DFT results

When TaPt6Cu5 (Cmmm, no. 65) is calculated with r2SCAN, the Ta 5d PDOS at EF (states/eV/Ta atom) is 0.35, the Pt 5d PDOS at EF (states/eV/Pt atom) is 0.27 and the Cu 3d PDOS at EF (states/eV/Cu atom) is 0.14.

We ran r2SCAN+rVV10 on Y4NCl6 (Pbam, no. 55) and found that its Y 4d PDOS at EF (states/eV/Y atom) is 0.57, its N 2p PDOS at EF (states/eV/N atom) is 0.047 and its Cl 3p PDOS at EF (states/eV/Cl atom) is 0.046.

We ran r2SCAN on RhPdCuZn (F-43m, no. 216) and found that its Rh 4d PDOS at EF (states/eV/Rh atom) is 1.90, its Pd 4d PDOS at EF (states/eV/Pd atom) is 0.58, its Cu 3d PDOS at EF (states/eV/Cu atom) is 0.47 and its Zn 3d PDOS at EF (states/eV/Zn atom) is 0.016.

We ran r2SCAN on Ca2TiIr3Ge4 (P-4m2, no. 115) and found that its Ca 3d PDOS at EF (states/eV/Ca atom) is 0.26, its Ti 3d PDOS at EF (states/eV/Ti atom) is 1.16, its Ir 5d PDOS at EF (states/eV/Ir atom) is 0.62, its Ge 4s PDOS at EF (states/eV/Ge atom) is 0.051 and its Ge 4p PDOS at EF (states/eV/Ge atom) is 0.36.

When Sc2Mn3Fe (Cmcm) is calculated with r2SCAN, the Sc 3d PDOS at EF (states/eV/Sc atom) is 0.47, the Mn 3d PDOS at EF (states/eV/Mn atom) is 0.41 and the Fe 3d PDOS at EF (states/eV/Fe atom) is 0.44.

We ran r2SCAN on Sc8RhGa3 (P63mc, no. 186) and found that its Sc 3d PDOS at EF (states/eV/Sc atom) is 0.15, its Rh 4d PDOS at EF (states/eV/Rh atom) is 0.028, its Ga 4s PDOS at EF (states/eV/Ga atom) is 0.004 and its Ga 4p PDOS at EF (states/eV/Ga atom) is 0.051.

When chromium monogermanide (Amm2, no. 38) is calculated with r2SCAN, the Cr 3d PDOS at EF (states/eV/Cr atom) is 0.70, the Ge 4s PDOS at EF (states/eV/Ge atom) is 0.037 and the Ge 4p PDOS at EF (states/eV/Ge atom) is 0.33.

When WMnNi6 (P4/mmm, no. 123) is calculated with r2SCAN, the W 5d PDOS at EF (states/eV/W atom) is 0.63, the Mn 3d PDOS at EF (states/eV/Mn atom) is 0.054 and the Ni 3d PDOS at EF (states/eV/Ni atom) is 0.18.

We ran r2SCAN on Y2Pd3AgSi4 (P-4m2, no. 115) and found that its Y 4d PDOS at EF (states/eV/Y atom) is 0.54, its Pd 4d PDOS at EF (states/eV/Pd atom) is 0.17, its Ag 4d PDOS at EF (states/eV/Ag atom) is 0.088 and its Si 3p PDOS at EF (states/eV/Si atom) is 0.32.

We ran r2SCAN on Ta2CoAu (P4mm) and found that its Ta 5d PDOS at EF (states/eV/Ta atom) is 0.42, its Co 3d PDOS at EF (states/eV/Co atom) is 0.30 and its Au 5d PDOS at EF (states/eV/Au atom) is 0.061.

We ran r2SCAN+rVV10 on La6Pt2AsSe3 (C2/m) and found that its La 5d PDOS at EF (states/eV/La atom) is 0.99, its La 4f PDOS at EF (states/eV/La atom) is 0.093, its Pt 5d PDOS at EF (states/eV/Pt atom) is 0.12, its As 4s PDOS at EF (states/eV/As atom) is 0.003, its As 4p PDOS at EF (states/eV/As atom) is 0.067 and its Se 4p PDOS at EF (states/eV/Se atom) is 0.090.

When SmCu2Sn2 (P4/nmm) is calculated with r2SCAN, the Sm 5d PDOS at EF (states/eV/Sm atom) is 0.52, the Cu 3d PDOS at EF (states/eV/Cu atom) is 0.095, the Sn 5s PDOS at EF (states/eV/Sn atom) is 0.051 and the Sn 5p PDOS at EF (states/eV/Sn atom) is 0.30.

We ran r2SCAN on Mg3Ni8In (R3m, no. 160) and found that its Ni 3d PDOS at EF (states/eV/Ni atom) is 1.03, its In 5s PDOS at EF (states/eV/In atom) is 0.25 and its In 5p PDOS at EF (states/eV/In atom) is 0.31.

When YRhAl (P-62m, no. 189) is calculated with r2SCAN, the Y 4d PDOS at EF (states/eV/Y atom) is 0.72, the Rh 4d PDOS at EF (states/eV/Rh atom) is 0.41 and the Al 3p PDOS at EF (states/eV/Al atom) is 0.59.

We ran r2SCAN+rVV10 on CuAu2GeTe4 (I-4, no. 82) and found that its Cu 3d PDOS at EF (states/eV/Cu atom) is 0.31, its Au 5d PDOS at EF (states/eV/Au atom) is 0.28, its Ge 4s PDOS at EF (states/eV/Ge atom) is 0.019, its Ge 4p PDOS at EF (states/eV/Ge atom) is 0.079, its Te 5s PDOS at EF (states/eV/Te atom) is 0.008 and its Te 5p PDOS at EF (states/eV/Te atom) is 0.60.

We ran r2SCAN on Fe5Pt6Ge (Immm) and found that its Fe 3d PDOS at EF (states/eV/Fe atom) is 0.82, its Pt 5d PDOS at EF (states/eV/Pt atom) is 0.22, its Ge 4s PDOS at EF (states/eV/Ge atom) is 0.053 and its Ge 4p PDOS at EF (states/eV/Ge atom) is 0.23.